First-principles data

| formula | symmetry | method | result |
|---|---|---|---|
| BaSr2Pb3O9 | P4/mmm | DFT (PBEsol) | unit cell volume (15 atoms) 230.1 Å³ |
| titanium monoboride (TiB) | Cmcm | DFT (PBEsol) | unit cell volume (Z = 4) 83.10 Å³; volume per atom 10.39 Å³ |
| Fe2TiO4 | Fd-3m | DFT (PBEsol) | conventional cell volume (Z = 8) 593.1 Å³ |
| Sr2Pd3Ga4Al | P-4m2 | DFT (r2SCAN) | conventional cell volume (Z = 1) 201.3 Å³; volume per atom 20.13 Å³ |
| Pt8Ge | I4/mmm | DFT (r2SCAN) | unit cell volume 273.6 Å³; number of atoms in the cell 18; volume per atom 15.20 Å³ |
| SrCdOTe | P63mc | DFT (PBEsol) | unit cell volume (Z = 2) 201.0 Å³ |
| TaNb2S3Se3 | P3m1 | rev-vdW-DF2 | volume of the conventional unit cell 184.0 Å³; number of formula units Z 1; volume per atom 20.44 Å³ |
| Li3Nb3FeOs2Sn3 | Imm2 | mBEEF | unit cell volume (24 atoms) 358.6 Å³ |
| TiTaWRh | F-43m | DFT (LDA) | unit-cell volume 241.7 Å³; number of atoms in the cell 16 |
| Hf2Cu3Ga | Fmmm | DFT (r2SCAN) | unit cell volume 743.5 Å³; number of formula units Z 8; volume per atom 15.49 Å³ |
| Hf2Mn | I4/mmm | hybrid DFT (HSE06) | unit cell volume (6 atoms) 108.9 Å³; volume per atom 18.15 Å³ |
| Rh7B3 | P6_3mc | DFT (r2SCAN) | unit-cell volume 231.8 Å³; number of atoms in the cell 20 |
| In2NP | P3m1 | DFT (PBE) | unit-cell volume (Z = 1) 83.96 Å³ |
| beta-tin(II) sulfide | Cmcm | r2SCAN+rVV10 | unit-cell volume (Z = 4) 190.9 Å³ |
| Ru2TeSe3 | R-3 | DFT (r2SCAN) | unit cell volume (hexagonal axes, 36 atoms) 684.4 Å³ |
| CuZnO2 | P3m1 | MACE-MPA-0 (machine-learned potential) | volume of the conventional unit cell 144.4 Å³; number of formula units Z 3; volume per atom 12.03 Å³ |
| w-BN | P63mc | hybrid DFT (HSE06) | volume of the conventional unit cell (4 atoms) 23.32 Å³; volume per atom 5.830 Å³ |
| BaThPt4 | F-43m | DFT (r2SCAN) | volume of the conventional unit cell 487.2 Å³; number of atoms in the cell 24; volume per atom 20.30 Å³ |
| Ag2ScSbO5 | Pnna | r2SCAN+rVV10 | unit cell volume 464.8 Å³; number of formula units Z 4 |
| anatase-type SnO2 | I41/amd | DFT (LDA) | cell volume (Z = 4) 159.0 Å³ |
| RuRh2In3 | P4/mmm | PET-OMat-S (machine-learned potential) | unit-cell volume (Z = 1) 101.6 Å³ |
| ScCr2Zn | P4/mmm | DFT (r2SCAN) | volume of the conventional unit cell 128.6 Å³; number of atoms in the cell 8 |
| ScGaTe3 | Cmc21 | rev-vdW-DF2 | conventional cell volume (20 atoms) 620.0 Å³; volume per atom 31.00 Å³ |
| Ba2ZrSnO6 | Fm-3m | revTPSS | volume of the conventional unit cell (Z = 4) 585.3 Å³; volume per atom 14.63 Å³ |